Simulation summary

monoclinic Ag₃CuLaSi₂ (Pm)
functional: PET-OMAD-S (machine-learned potential)
unit-cell volume (7 atoms): 123.1 Å³

orthorhombic C₂HfV₂ (Immm)
functional: MACE-MPA-0 (machine-learned potential)
unit-cell volume: 120.2 Å³
number of atoms in the cell: 10

Sc2Pt2Sn (P4/mbm)
functional: r²SCAN+rVV10
unit-cell volume: 188.0 Å³
number of formula units Z: 2

orthorhombic AsCa₂ClMg₂S₂ (Imm2)
functional: hybrid DFT (HSE06)
unit-cell volume (Z = 2): 350.3 Å³

trigonal CLaN₂O₂Y (P3m1)
functional: DFT (PBEsol)
unit-cell volume: 104.6 Å³
number of atoms in the cell: 7
volume per atom: 14.94 Å³

Mg2Zn2Se3Te (R3m)
functional: DFT (r2SCAN)
unit-cell volume (hexagonal axes): 623.3 Å³
number of atoms in the cell: 24
volume per atom: 25.97 Å³

cubic Bi₂CdGa (Fm3̄m)
functional: hybrid DFT (HSE06)
unit-cell volume (Z = 4): 424.8 Å³

spinel Ni₃O₄
functional: DFT (PBE)
unit-cell volume (Z = 8): 543.2 Å³